SrRh2S6 in P-31m was studied in DFT (r2SCAN), where its conventional cell volume (9 atoms) equals 180.0 Å³.